Computed values

orthorhombic Ni5GeO4(BO3)2 (Pnma, no. 62) / r2SCAN+U / unit cell volume 666.0 Å³ / number of atoms in the cell 72
BaZnGe (P63/mmc) / DFT-r2SCAN / unit cell volume 165.6 Å³ / number of atoms in the cell 6
TaW3S6Se2 (P-6m2) / r2SCAN+D3(BJ) / unit cell volume (Z = 1) 226.9 Å³
orthorhombic ZnSiO3 (Pnc2, no. 30) / DFT-r2SCAN / unit cell volume (Z = 4) 173.0 Å³
SrCaO2 (R-3m) / rigid-ion Morse (force field) / unit cell volume (hexagonal axes) 182.4 Å³ / number of atoms in the cell 12 / volume per atom 15.20 Å³
Ge2Se3 (R-3m) / optB86b-vdW / unit cell volume (hexagonal axes) 333.6 Å³ / number of formula units Z 3
orthorhombic Ra2CeS4 (Pbam, no. 55) / r2SCAN+rVV10 / unit cell volume 437.8 Å³ / number of atoms in the cell 14 / volume per atom 31.27 Å³
tetragonal BaLa2MnSe5 (I4/mcm, no. 140) / r2SCAN+rVV10 / unit cell volume (36 atoms) 984.6 Å³
orthorhombic LaTiAgN (Cmcm, no. 63) / SevenNet-l3i5 (machine-learned potential) / unit cell volume 297.4 Å³ / number of atoms in the cell 16 / volume per atom 18.59 Å³
orthorhombic MgZnTe2 (Pmc2_1, no. 26) / vdW-DF-C09 / unit cell volume 251.2 Å³ / number of formula units Z 2
monoclinic SiSe2 (P2_1/c, no. 14) / r2SCAN+D3(BJ) / unit cell volume 318.9 Å³ / number of atoms in the cell 12
cubic Fe3As (Pm-3m, no. 221) / DFT-r2SCAN / unit cell volume 50.92 Å³ / number of formula units Z 1
hexagonal PdBi (P6_3/mmc, no. 194) / DFT-PBE / unit cell volume (Z = 2) 93.04 Å³
triclinic AuHf15O32 (P1, no. 1) / DFT-r2SCAN / unit cell volume 1116 Å³ / number of formula units Z 2
tetragonal AgInHf2O6 (P4/mmm, no. 123) / SCAN / unit cell volume (10 atoms) 129.9 Å³ / volume per atom 12.99 Å³
AuInTe2 (R-3m) / r2SCAN+rVV10 / unit cell volume (hexagonal axes) 314.2 Å³ / number of atoms in the cell 12